Computed values

NiPt2F11 in #72 was studied in r2SCAN+U+rVV10, where its Vzz(Ni) equals 5.96 ×10²¹ V/m², its Ni quadrupolar asymmetry parameter ηQ equals 0.03, its Ni quadrupolar coupling magnitude equals 23.3 MHz and its highest nuclear quadrupole resonance frequency of nickel equals 11.7 MHz.
Within r2SCAN, LiCaCoF6(10-12) surface in #163 (spin polarization neglected) is found to have a surface energy σ of 0.8 J/m2.
Within r2SCAN, ordered Cs1.5Li1.5Sb in #166 (remark: without LO-TO splitting) is found to have a top zone-centre optical mode of 450 cm⁻¹.
BaGaAlSe4 in #125 was studied in r2SCAN+rVV10, where its Vzz(Se) equals -17.4 ×10²¹ V/m² and its Se quadrupolar asymmetry parameter ηQ equals 0.76.
Pd2Ag3Au2 in #12 was studied in r2SCAN, where its Re(ε) at 633 nm equals -7.4 and its dielectric loss factor ε″ at 633 nm wavelength equals 14.
ordered Sn0.25Ge0.75Br2 in #166 was studied in r2SCAN+rVV10 shifted to the HSE06 gap, where its n(0) equals 2.39, its high-frequency relative permittivity equals 5.72, its refractive index at 589 nm equals 2.55, its birefringence Δn at long wavelengths equals 0.089, its birefringence at 589 nm equals 0.105 and its νd equals 11.
a wolframite-type InNbO4 (110)/tetragonal CuAlS2 (110) stack was studied in r2SCAN+rVV10, where its interfacial work of separation equals 1.33 J/m2, its shortest interatomic distance across the interface equals 1.78 Å and its interface dipole Δ equals -0.763 eV.
Conduction electrons in GaAl2P3 in #9 was studied in HSE06 with spin–orbit coupling, where its (PF/τ)_max (300 K) equals 9.2 ×10¹⁰ W/(m K² s), its (PF/τ)_max (600 K) equals 25 ×10¹⁰ W/(m K² s) and its (PF/τ)_max (900 K) equals 47 ×10¹⁰ W/(m K² s).
YGaCO in #166 was studied in HSE06, where its computed band gap equals 1.6 eV.
Hf4O(041) surface in #64 was studied in r2SCAN, where its adsorption energy of the undissociated N2 molecule with the r²SCAN meta-GGA equals -3.92 eV.
Hf3Pd4Bi2Sb2 in #121 was studied in r2SCAN, where its 5d orbital population per Hf atom (occupied states) equals 2.9, its DOS-weighted average of E − E_VBM over occupied Hf 5d states equals -2.66 eV, its 4d orbital population per Pd atom (occupied states) equals 9.2, its DOS-weighted average of E − E_VBM over occupied Pd 4d states equals -4.04 eV, its 6s orbital population per Bi atom (occupied states) equals 1.7 and its DOS-weighted average of E − E_VBM over occupied Bi 6s states equals -11.32 eV.
GaV2O6 in #102 was studied in r2SCAN+U shifted to the HSE06 gap, where its computed onset energy in excess of the band gap Eg equals 0.08 eV, its photon energy hν at the 10 per micron onset of direct absorption equals 2.56 eV, its absorption coefficient at 589 nm from direct transitions equals 0.00 per μm and its ideal solar cell efficiency η (thickness L = 0.5 μm, direct absorption) equals 13.0 %.
Within r2SCAN, the (10-10) surface of ZnBi2O6 in P-31m (9.5 Å film) is found to have a surface ionisation energy of 7.1 eV.
moëloite (Pb6Sb6S17) was studied in r2SCAN, where its E_above_hull equals 10 meV/atom, its E_coh equals 3.28 eV/atom, its density equals 5.68 g cm⁻³ and its formation energy with SOC equals -0.378 eV/atom. Measurements on Pb6Sb6S17 (moëloite, orthorhombic, P2221) find a density of 5.86 g/cm³ (calculated from X-ray cell).
LaPtZn in #187 was studied in rev-vdW-DF2, where its minimum optical phonon frequency ω_min at the Γ point (imaginary modes negative) equals 66.58 cm⁻¹.
Within r2SCAN with HSE06's shift, Ge30Si23Sb9S38 glass (remark: a learned potential made the glass; this method failed a lab check: Tauc gap, between like materials) is found to have a computed optical band gap (Tauc) of 0.950 eV.